Calculated properties

## orthorhombic Pt3La2Si [Pmm2]
Eliashberg theory (on r2SCAN's linear response, with PBEsol's spin-orbit correction) results
ξ_0 (clean limit, r2SCAN + any SOC correction): 198 nm
electron–phonon coupling constant times mean square phonon energy: 129.1 meV²
ω_log (r2SCAN, with any SOC correction): 10.3 meV